First-principles data

HfIn2Zr3 in P-3m1, #164 / PET-OMAD-S (machine-learned potential) / unit-cell volume 128.9 Å³ / number of atoms in the cell 6
HfZrO4 in P-4m2 / CHGNet 0.3.0 (machine-learned potential) / volume of the unit cell (6 atoms) 69.08 Å³